DFT results

monoclinic Na₂ZrSe₃ [C2/m, no. 12]
functional: DFT-PBE
total spin moment per formula unit: 0.00 μB

orthorhombic CrRhNi₂ [F222, no. 22]
functional: mBEEF
remark: another spin order may be lower
total spin moment: 0.72 μB per formula unit

monoclinic Na₂BiSbS₄ [P2/m, no. 10]
functional: DFT-r2SCAN
total magnetic moment per formula unit: 0.00 μB

hexagonal LiMn₆Bi₆ [P-62m, no. 189]
functional: DFT-PBE
net magnetic moment: 21.6 μB per formula unit

tetragonal Ca₂Ni₂SiO₇ [P-42₁m, no. 113]
functional: PBE+U
magnetic moment per formula unit: 0.00 μB

trigonal PbCdTeO₆ [P312, no. 149]
functional: r2SCAN+rVV10
total spin moment per formula unit: 0.00 μB

monoclinic manganese(II) tetrafluoroborate [C2/m, no. 12]
functional: r2SCAN+U+rVV10
total spin moment: 5.00 μB/formula unit

orthorhombic V₂SiO₅ [Fddd, no. 70]
functional: r2SCAN+U
magnetic moment: 0.00 μB per formula unit

orthorhombic PuGa₄ [Imma, no. 74]
functional: DFT-r2SCAN
total spin moment: 0.00 μB per formula unit

orthorhombic DyClF₂ [Cmcm, no. 63]
functional: optB86b-vdW
remark: 4f moments left out
total spin moment: 0.00 μB per formula unit

tetragonal In₂AlP₃ [I-4m2, no. 119]
functional: r2SCANh
net magnetic moment: 0.00 μB per formula unit

Ca5NpN5 [C2/m]
functional: DFT-r2SCAN
magnetic moment per formula unit: 0.00 μB

orthorhombic RbLiCrO₃ [Cmcm, no. 63]
functional: PBE+U
remark: another spin order may be lower
magnetic moment: 2.00 μB/formula unit

Pt31GeS32 [Amm2]
functional: r2SCANh
net moment per formula unit: 0.00 μB

MnSiSb2 [P3m1]
functional: vdW-DF2
remark: another spin order may be lower
magnetic moment: 3.39 μB/formula unit

orthorhombic Mn₃Fe₂Ge₂Si [Cmcm, no. 63]
functional: DFT-r2SCAN
magnetic moment: 14.06 μB/formula unit